Simulation summary

formula  space group  functional  refractive index at long wavelengths  electronic permittivity  refractive index at 589 nm  birefringence at long wavelengths  birefringence at 589 nm  onset of direct absorption at 1 per μm [eV]
K2GaI5  I4mm  r2SCAN+rVV10 shifted to the HSE06 gap  2.02  4.09  2.23  0.181  0.337  2.31
Li3NiCo2O6  C2/m  r2SCAN+U shifted to the HSE06 gap  2.32  5.37  2.57  0.349  0.613  1.89